Calculated properties

We ran linear response in r2SCAN on Y3MgO [Pm-3m, No. 221] and found that its r2SCAN electron-phonon coupling constant λ including any spin-orbit correction is 0.23.